Computed values

## Y6As2PSb3 (space group C2/m)
PBEsol results
conventional cell volume: 617.7 Å³
number of atoms in the cell: 24
volume per atom: 25.74 Å³

## monoclinic AcNaSb2Se (space group P2_1/m)
r2SCAN+rVV10 results
conventional cell volume: 282.3 Å³
number of atoms in the cell: 10